- RhSi$_3$Y (space group #65): r2SCAN average volume per atom 18 A^3/atom
- LuCuAl (space group P-62m): PBEsol average volume per atom 18 A^3/atom